- orthorhombic magnesium cyanamide (#63): r2SCAN+rVV10 magnetic moment 0.00 μB/formula unit
- AlB2-type vanadium diboride (#191): r2SCAN meta-GGA total magnetic moment 0.00 μB/formula unit